crystal, space group, case, theory, remark, result
stannite InZn2CuSe4, -, -, r2SCAN+rVV10, -, heat of formation -0.68 eV per atom
HfBaAs2O8, "P-3, no. 147", -, HSE06 hybrid DFT, -, calculated E_gap 6.03 eV
cadmium germanium nitride (CdGeN2), "Pna21, no. 33", "oxygen-for-nitrogen substitution (O_N), site at 0.05 0.59 0.34, multiplicity 4, Wyckoff letter a", r2SCAN with HSE06 band edges, -, charge-state transition level (0/+) referenced to the VBM 2.25 eV; charge-state transition level (0/+) under the CBM 0.02 eV
MgHfIrGa, F-43m, -, DFT-LDA, without LO-TO splitting, highest phonon wavenumber at q = 0 (without LO–TO splitting) 317 cm^-1
Zn2SrK2H8, "R-3m, no. 166", -, r2SCAN meta-GGA, -, ΔE(VB1–VB2) 0.19 eV
Pd3RhSc4, "P4/mmm, no. 123", -, MACE-MPA-0 (machine-learned potential), -, softest optical mode frequency at q = 0 (negative if unstable) 58.22 cm^-1
AlGaAs2(100) [zincblende (110)] on AlInP2(100) [zincblende (110)], -, -, r2SCAN+rVV10, -, work of separation 2.13 J m-2; shortest distance across the interface 2.36 Å; interface dipole -0.0972 eV
MAX-phase GaMo2C, -, -, r2SCAN meta-GGA, -, Δa/a (%) per 1% ΔV/V 0.41; relative change in cell parameter c (%) for a relative volume change of 1% 0.18